Computed values

DFT (r2SCAN) gives the complex formed by a Zn-on-Ga substitution and a Ga vacancy (Zn_Ga–V_Ga) in zinc blende GaP (F-43m) (remark: the host may rearrange around Zn_Ga–v_Ga(-2); Zn_Ga–v_Ga can rearrange into a lower defect) a (2-/3-) thermodynamic transition level above the valence band edge of 0.83 eV.